{"compound": "Tc₃FeGa₄", "space_group": "P4/mmm", "method": "r2SCAN meta-GGA", "cell volume (8 atoms) [Å³]": 111.4}
{"compound": "LiLaRu₂O₆", "space_group": "P4/mmm", "method": "SevenNet-l3i5 (machine-learned potential)", "unit cell volume [Å³]": 123.2, "number of atoms in the cell": 10}
{"compound": "Ru₃Ga", "space_group": "Fm-3m", "method": "GGA-PBEsol", "volume of the unit cell [Å³]": 218.6, "number of atoms in the cell": 16}
{"compound": "Pd₄Au₄Ag", "space_group": "I4/mmm", "method": "EAM (force field)", "volume of the conventional unit cell (18 atoms) [Å³]": 286.4, "volume per atom [Å³]": 15.91}
{"compound": "Tl₂PbZrS₄", "space_group": "C2/c", "method": "r²SCAN+rVV10", "cell volume [Å³]": 814.1, "number of formula units Z": 4}
{"compound": "LiScTiCoCu₂Al₃", "space_group": "Pm", "method": "PET-OMat-S (machine-learned potential)", "conventional cell volume [Å³]": 133.4, "number of formula units Z": 1}
{"compound": "CdZnSe₂", "space_group": "P-4m2", "method": "HSE06 hybrid DFT", "volume of the unit cell [Å³]": 103.8, "number of formula units Z": 1}
{"compound": "AlAsSiSe", "space_group": "P3m1", "method": "rVV10", "conventional cell volume [Å³]": 98.52, "number of formula units Z": 1}
{"compound": "LaLu₂O₄", "space_group": "Cmcm", "method": "GGA-PBEsol", "volume of the unit cell (28 atoms) [Å³]": 386.6}
{"compound": "OsGe", "space_group": "P2₁3", "method": "HISS", "conventional cell volume [Å³]": 114.3, "number of atoms in the cell": 8}
{"compound": "CoPdGe₂", "space_group": "Pmc2₁", "method": "r2SCAN meta-GGA", "unit cell volume [Å³]": 116.2, "number of atoms in the cell": 8}
{"compound": "Sn₃Si₃N₈", "space_group": "Pm", "method": "MS2", "unit cell volume [Å³]": 183.6, "number of atoms in the cell": 14}